Calculated properties

The (101) surface of Hf$_{3}$BN$_{2}$ (space group Immm, no. 71) was studied in RPA, on RPBE's structures, where its CO adsorption energy (RPA) equals -1.94 eV.